Simulation summary

formula; symmetry; functional; result
NiPd2; P-3m1; r²SCAN; "shear modulus 69 GPa; Young's modulus 184 GPa"
TaGaSi; Cmcm; r2SCAN+D4; "shear modulus 116 GPa; Young's modulus 284 GPa"
tetragonal pentaerythritol (C5H12O4); -; r2SCAN+rVV10; "shear modulus 8.9 GPa; Young's modulus 23.9 GPa; Poisson ratio 0.34; density 1.50 g/cm³; hydrostatic bulk modulus 20.8 GPa; universal anisotropy index 2.4"
CoPt2; Cmcm; r²SCAN; "shear modulus 88.6 GPa; Young's modulus 236 GPa; Poisson ratio 0.33; density 17.5 g/cm³; hydrostatic bulk modulus 230 GPa; universal anisotropy index 0.67"
EuCu2; Imma; r²SCAN; "shear modulus 26.2 GPa; Young's modulus 68.8 GPa; Poisson ratio 0.31; density 8.10 g/cm³; hydrostatic bulk modulus 59.5 GPa; universal anisotropy index 0.29"
LuCu6Ta7O22; C2; r²SCAN; "shear modulus 68 GPa; Young's modulus 183 GPa"
Ru2Rh; Cmcm; r²SCAN; "shear modulus 166 GPa; Young's modulus 425 GPa; Poisson ratio 0.28; density 12.5 g/cm³; hydrostatic bulk modulus 319 GPa; universal anisotropy index 0.19"
Fe6H; C2/m; r²SCAN; "shear modulus 60 GPa; Young's modulus 161 GPa"
Pd4Zn3Si; I4/mmm; r²SCAN; "shear modulus 30.9 GPa; Young's modulus 87.4 GPa; Poisson ratio 0.41; density 9.74 g/cm³; hydrostatic bulk modulus 164 GPa; universal anisotropy index 10"
AgInGeTe4; I-4; r2SCAN+rVV10; "shear modulus 17.0 GPa; Young's modulus 43.4 GPa; Poisson ratio 0.28; density 5.96 g/cm³; hydrostatic bulk modulus 32.5 GPa; universal anisotropy index 0.89"
Mg2MnTa2O8; C2/c; r2SCAN+U; "shear modulus 66.1 GPa; Young's modulus 172 GPa; Poisson ratio 0.30; density 6.64 g/cm³; hydrostatic bulk modulus 145 GPa; universal anisotropy index 0.24"
(C8H14N2)Cl2; P-1; r2SCAN+rVV10; "shear modulus 7.1 GPa; Young's modulus 18.5 GPa; Poisson ratio 0.31; density 1.47 g/cm³; hydrostatic bulk modulus 12.8 GPa; universal anisotropy index 3.9"